DFT results

formula  space group  system  theory  remark  result
In2SnCl4  C2/m  -  PBEsol  doubtful  hole mass (harmonic mean over directions) 1.185 m_e
PtS2 (platinum disulfide)  R-3m, No. 166  V_S  r2SCAN+rVV10 with HSE06 band edges  -  transition level above valence band (+1/0) 0.38 eV; transition level above valence band (0/-1) 1.34 eV; transition level below conduction band (0/-1) 0.42 eV; transition level above valence band (-1/-2) 1.75 eV; transition level below conduction band (-1/-2) 0.01 eV
As1 Cs1 Mg1 O4  R-3, No. 148  -  r²SCAN  -  electron density of states mass 0.45 m_e; effective density of conduction states at 300 K 7.6e+18 per cm³; distance to the next conduction band 1.18 eV; hole mass 10 m_e; hole density of states mass 18 m_e; effective density of valence states at 300 K 1.9e+21 per cm³
As4 Co1 Pd1  P21/c, No. 14  -  r²SCAN  -  magnetic moment 0.00 μB per atom
Al1 Ga2 Mo3 Sb3  Fmm2, No. 42  (100) biaxial strain, ε∥ = -2.4%, ε⊥ = 0  PBEsol+DMFT  -  largest lasting moment of a d shell in the paramagnet 0.051 μB; largest instantaneous moment of a d shell 1.707 μB; mass enhancement of the quasiparticles 1.081
Ge4 La1 Ni6  P-6m2, No. 187  -  r²SCAN  -  absorption of a small sphere in water (400 to 700 nm) 16 μm²/μm³; absorption of a small sphere in water (700 to 1350 nm) 6.0 μm²/μm³
C9 Fe4 Y7  C2/m, No. 12  -  r²SCAN  -  bulk modulus 117 GPa
Mn14FeGa  Cmmm  -  r²SCAN  -  electrons per atom (filled shells, Ga 4p) 3.1; band centre from the Fermi level (filled shells, Ga 4p) -3.50 eV